Calculated properties

monoclinic Te$_6$AsP$_7$ [Pm]; rev-vdW-DF2; mean distance from As to its 3 nearest neighbours: 2.592 Å; mean distance from P to its 3 nearest neighbours: 2.591 Å